Simulation summary

GGA-PBEsol run on cubic BaPt4Mg in #216 finished: unit cell volume (Z = 4) = 453.4 Å³, volume per atom = 18.89 Å³
GFN1-xTB (tight binding) run on rhombohedral In3Al2P5 in #160 finished: unit-cell volume (hexagonal axes) = 728.4 Å³, number of formula units Z = 3
r²SCAN run on orthorhombic CoGaAl2 in #63 finished: unit cell volume (16 atoms) = 220.5 Å³
r²SCAN run on Ni2Au2In in Imma finished: cell volume V = 313.8 Å³, number of atoms in the cell = 20, volume per atom = 15.69 Å³
r²SCAN run on tetragonal PbCrS2 in #129 finished: unit cell volume = 182.7 Å³, number of formula units Z = 2, volume per atom = 22.84 Å³
HSE run on cubic HfTiMoCu in #216 finished: unit cell volume = 259.7 Å³, number of formula units Z = 4
LDA+U run on orthorhombic CuBiO2 in #71 finished: cell volume (Z = 4) = 255.0 Å³
PET-OMat-S (machine-learned potential) run on orthorhombic TaNbAsP in #44 finished: conventional cell volume = 135.2 Å³, number of formula units Z = 2, volume per atom = 16.90 Å³
r2SCAN+rVV10 run on tetragonal Cs2LiVF6 in #139 finished: volume of the unit cell (20 atoms) = 311.6 Å³
GGA-PBEsol run on TaNbN in P4/nmm finished: cell volume = 77.08 Å³, number of atoms in the cell = 6
r²SCAN run on monoclinic SrIn2RuO6 in #14 finished: volume of the conventional unit cell = 1004 Å³, number of formula units Z = 8
GGA-PBEsol run on monoclinic Sn2Ge2S5Se3 in #8 finished: volume of the unit cell = 536.2 Å³, number of formula units Z = 2, volume per atom = 22.34 Å³
GGA-PBEsol run on khatyrkite (Al2Cu) finished: cell volume = 173.7 Å³, number of formula units Z = 4
r²SCAN run on rocksalt SnTe in #225 finished: volume of the conventional unit cell (Z = 4) = 258.5 Å³
MACE-MPA-0 (machine-learned potential) run on monoclinic Lu4Te3O4 in #12 finished: unit cell volume (Z = 2) = 426.6 Å³
PET-OMat-S (machine-learned potential) run on Co4Ni8Cu in C2/m finished: cell volume = 282.1 Å³, number of atoms in the cell = 26
r²SCAN run on triclinic Sr2ZnI6 in #2 finished: unit cell volume = 775.1 Å³, number of formula units Z = 2
MACE-MPA-0 (machine-learned potential) run on tetragonal EuFe2As2 in #139 finished: cell volume = 166.1 Å³, number of atoms in the cell = 10
r²SCAN run on orthorhombic Cu6Au3BeZn5 in #44 finished: cell volume V (30 atoms) = 394.8 Å³, volume per atom = 13.16 Å³
MS2 run on antifluorite Ca2Ge finished: volume of the conventional unit cell = 367.6 Å³, number of formula units Z = 4
HSEsol run on RbTaS3 in P63/mmc finished: unit cell volume (10 atoms) = 253.6 Å³
DFT-LDA run on ZnBeSeTe in P3m1 finished: conventional cell volume (12 atoms) = 258.6 Å³
GGA-PBEsol run on rhombohedral LiSiNO in #160 finished: cell volume V (hexagonal axes, 12 atoms) = 114.3 Å³, volume per atom = 9.521 Å³
r²SCAN run on orthorhombic TaMo3 in #74 finished: conventional cell volume (16 atoms) = 258.4 Å³, volume per atom = 16.15 Å³